With a hydrogen-like model (on r2SCAN's band mass), we obtain for Y replacing Sr in calcium ferrite-type SrIn2O4 (remark: a hydrogen-like estimate) a depth of the defect donor level from the conduction band edge (HSE06 hybrid functional) of 0.02 eV and a deepest defect level from the nearest band edge (HSE06) of 0.02 eV. With the study of a defect in HSE06 (with r2SCAN's lattice and size correction), we obtain for Nb replacing Ga in Ga3AlO6 (space group P-1) a depth of the defect donor level from the conduction band edge (HSE06 hybrid functional) of 0.47 eV and a deepest defect level from the nearest band edge (HSE06) of 1.99 eV. Calculations on Cr on Er's site in Er4Zr3O12 (space group P-1) with the study of a defect in HSE06 (with r2SCAN's lattice and size correction) (remark: 4f levels left out) yield a depth of the defect donor level from the conduction band edge (HSE06 hybrid functional) of 4.21 eV and an EA − E_VBM of the defect (HSE06) of 3.80 eV. Calculations on Ti replacing Cd in Cd2SnSiAs4 (space group I-4) with the study of a defect in HSE06 (with r2SCAN+rVV10's lattice and size correction) yield a depth of the defect donor level from the conduction band edge (HSE06 hybrid functional) of 0.27 eV and a deepest defect level from the nearest band edge (HSE06) of 0.27 eV.